First-principles data

CaScAu2Pb2 [P-3m1, no. 164]; DFT (PBEsol) (remark: doubtful: it relaxed to a cell whose proportions differ from the given one's by over 8%); DOS near E_F (about ±0.2 eV): 0.556 states/eV per atom; Voigt–Reuss–Hill shear modulus: 17.33 GPa; Young's modulus E in the Hill approximation: 47.32 GPa; elastic tensor component C11: 112.1 GPa; elastic tensor component C12: 63.15 GPa; elastic tensor component C13: 42.05 GPa
Ca2Ir2In3Ga [Cm, no. 8]; r2SCAN meta-GGA; B_0: 73 GPa